Computed values

Calculations on TaCo2 (Fd-3m) with DFT (r2SCAN) yield a magnetic moment per formula unit of 3.02 μB. With DFT (r2SCAN), we obtain for Y7In3N2 (Cmmm) a magnetic moment per formula unit of 0.00 μB. With WC, we obtain for Cu2Cr3TaS8 (R-3m) (remark: not the ground state) a magnetic moment per formula unit of 8.68 μB. With DFT (r2SCAN), we obtain for Mg2Pt13Ag5 (C2/m) a magnetic moment per formula unit of 0.00 μB. With DFT (PBE), we obtain for NaH4F5 (I4_1/a) a magnetic moment per formula unit of 0.00 μB. Calculations on Fe2Pt2Pd5 (C2/m) with DFT (r2SCAN) yield a magnetic moment per formula unit of 8.76 μB. Calculations on Mn2AlNbS6 (R3) with DFT (PBEsol) (remark: another spin order may be lower) yield a magnetic moment per formula unit of 6.00 μB. With DFT (r2SCAN), we obtain for Ba2CuZrN3 (Cmme) a magnetic moment per formula unit of 0.00 μB.